When ordered Rb0.5K0.5Sr0.75Ca0.25P (Fmm2) is calculated with GGA-PBEsol, the formation energy is -0.7 eV per atom.
When YCsTe4 (P4/nbm) is calculated with r2SCAN+rVV10, the formation energy is -1.1 eV per atom.
When PbSb2O6-type SrSb2O6 is calculated with MACE-MPA-0 (machine-learned potential), the formation energy is -2.1 eV per atom.
When a substitutionally disordered alloy of InN0.938As0.062 (P63mc) is calculated with r²SCAN, the formation energy is -0.1 eV per atom.
When InAu6CuBa2 (C2/m) is calculated with r²SCAN, the formation energy is -0.5 eV per atom.
We ran DFT-LDA on Ag2Cs3I (P4/mmm) (remark: doubtful: it relaxed to a cell whose proportions differ from the given one's by over 8%) and found that its formation energy is -0.6 eV per atom.
When D03 GaFe3 is calculated with PBE+D3, the formation energy is -0.1 eV per atom.
We ran HSEsol on CdGeN2 (I-42d) and found that its formation energy is -0.1 eV per atom.
When RhRuZrMg (F-43m) is calculated with r²SCAN, the formation energy is -0.6 eV per atom.
We ran r²SCAN on Fr2PbN2O6Cl2 (I41/amd) and found that its formation energy is -1.1 eV per atom.
We ran r2SCAN+U on K2MgCoF6 (P4/mmm) and found that its formation energy is -3.1 eV per atom.
When Li2MgSiSe3S (P1) is calculated with GGA-PBEsol, the formation energy is -1.0 eV per atom.
When YbKS2 (R-3m) is calculated with r²SCAN, the formation energy is -1.9 eV per atom.
We ran r2SCAN+U on PtCuAsO6 (C2/c) and found that its formation energy is -0.9 eV per atom.
We ran r²SCAN on GdPdAl (Pnma) and found that its formation energy is -0.9 eV per atom.
When VCdCuO4 (Cmcm) is calculated with r²SCAN, the formation energy is -1.8 eV per atom.